Simulation summary

[r²SCAN] AlCrY₂C in P4/mmm: average Bader volume of Y = 16.1 Å³, average Bader volume of Cr = 17.6 Å³, average Bader volume of Al = 31.8 Å³, average Bader volume of C = 15.7 Å³
[r²SCAN] Cs₃B₁₂H₁₂Br in R-3m: average Bader volume of Cs = 38.1 Å³, average Bader volume of B = 6.7 Å³, average Bader volume of H = 11.3 Å³, average Bader volume of Br = 44.4 Å³
[r2SCAN+rVV10] C₁₁H₈CdClN₃S in P-1: average Bader volume of Cd = 15.9 Å³, average Bader volume of C = 10.3 Å³, average Bader volume of N = 16.1 Å³, average Bader volume of H = 6.2 Å³, average Bader volume of S = 28.8 Å³, average Bader volume of Cl = 31.3 Å³
[r²SCAN] Ag4InGa in C2/m: average Bader volume of Ag = 18.9 Å³, average Bader volume of In = 19.5 Å³, average Bader volume of Ga = 16.6 Å³